GGA-PBE predicts that hexagonal PuSc2B2 (P-6m2) has a density of 7.53 g/cm³, an energy above competing phases of 47 meV/atom, a cohesive energy of 5.28 eV/atom and a states at Fermi level of 1.28 per eV per atom.